DFT results

Pt3Be2Zn (P4/mmm), (001) surface; DFT-r2SCAN; r2SCAN molecular adsorption energy of H₂S -0.40 eV